formula	symmetry	case	functional	remark	result
rhombohedral IGZO	R3m	La substitutional on Ga, Δμ at the growth limit of lowest defect ΔH$_f$	r²SCAN with HSE06 band edges	-	ΔE$_f$(q = +1) with the Fermi energy at the VBM 1.87 eV; ΔE$_f$(q = 0) with the Fermi energy at the VBM 2.30 eV
tetragonal Bi$_3$O$_2$S$_3$	I4/mmm	N substitutional on O, Δμ at the growth limit of lowest defect ΔH$_f$	r²SCAN+rVV10 with HSE06 band edges	further charges may be stable	ΔE$_f$(q = -1) with the Fermi energy at the VBM 3.18 eV
rhombohedral CdPdF$_6$	R$\bar{3}$	vacant F site, Δμ at the growth limit of lowest defect ΔH$_f$	r²SCAN with HSE06 band edges	-	ΔE$_f$(q = +1) with the Fermi energy at the VBM -0.30 eV; ΔE$_f$(q = 0) with the Fermi energy at the VBM 1.26 eV; ΔE$_f$(q = -1) with the Fermi energy at the VBM 4.94 eV
tetragonal ordered Ga$_{0.5}$Al$_{0.5}$Sb	P$\bar{4}$m2	Al on the Ga site, Δμ at the growth limit of lowest defect ΔH$_f$	r²SCAN+rVV10 with HSE06 band edges	-	ΔE$_f$(q = 0) with the Fermi energy at the VBM 0.01 eV
wurtzite AlN	P63mc	Er on Al's site, in the growth that favours it most	r²SCAN with HSE06 band edges	-	ΔE$_f$(q = +1) with the Fermi energy at the VBM 1.51 eV; ΔE$_f$(q = 0) with the Fermi energy at the VBM 1.95 eV; ΔE$_f$(q = -1) with the Fermi energy at the VBM 7.93 eV
orthorhombic YBiO$_3$	Pnma	Sn substitutional on Bi, Δμ at the growth limit of lowest defect ΔH$_f$	r²SCAN with HSE06 band edges	-	ΔE$_f$(q = 0) with the Fermi energy at the VBM 1.95 eV; ΔE$_f$(q = -1) with the Fermi energy at the VBM 3.60 eV
trigonal ordered Mg$_{0.5}$Cd$_{0.5}$Te	P3m1	Al substitutional on Mg, Δμ at the growth limit of lowest defect ΔH$_f$	r²SCAN+rVV10 with HSE06 band edges	-	ΔE$_f$(q = +1) with the Fermi energy at the VBM -1.02 eV; ΔE$_f$(q = 0) with the Fermi energy at the VBM 1.17 eV; ΔE$_f$(q = -1) with the Fermi energy at the VBM 3.45 eV
corundum-type Mg$_4$Nb$_2$O$_9$	-	Li substitutional on Mg, Wyckoff position 4d (1/3, 2/3, 0.02), most favorable growth conditions for the defect	r²SCAN with HSE06 band edges	further charges may be stable	ΔE$_f$(q = 0) with the Fermi energy at the VBM 1.82 eV; ΔE$_f$(q = -1) with the Fermi energy at the VBM 2.97 eV
tetragonal ordered Al$_2$CSe$_{0.5}$S$_{0.5}$	I$\bar{4}$	F substitutional on S, Δμ at the growth limit of lowest defect ΔH$_f$	r²SCAN with HSE06 band edges	-	ΔE$_f$(q = +1) with the Fermi energy at the VBM -0.26 eV; ΔE$_f$(q = 0) with the Fermi energy at the VBM 1.99 eV; ΔE$_f$(q = -1) with the Fermi energy at the VBM 4.88 eV
orthorhombic SrIn$_2$Se$_4$	Fddd	In self-interstitial, Δμ at the growth limit of lowest defect ΔH$_f$	r²SCAN+rVV10 with HSE06 band edges	further charges may be stable	ΔE$_f$(q = +3) with the Fermi energy at the VBM -1.56 eV; ΔE$_f$(q = +2) with the Fermi energy at the VBM -1.17 eV; ΔE$_f$(q = +1) with the Fermi energy at the VBM -0.84 eV
LiMg2RuH7	P63/mmc	interstitial Mg, in equilibrium with the phases into which the crystal would decompose	r²SCAN with HSE06 band edges	further charges may be stable	ΔE$_f$(q = +1) with the Fermi energy at the VBM -1.77 eV; ΔE$_f$(q = 0) with the Fermi energy at the VBM 1.89 eV
orthorhombic BaCu$_6$Ge$_2$S$_8$	Pbcm	vacant Ge site, Wyckoff position 4c at (0.01, 0.25, 0), growth conditions giving the defect its lowest formation energy	r²SCAN with HSE06 band edges	-	ΔE$_f$(q = -3) with the Fermi energy at the VBM 5.90 eV; ΔE$_f$(q = -4) with the Fermi energy at the VBM 7.93 eV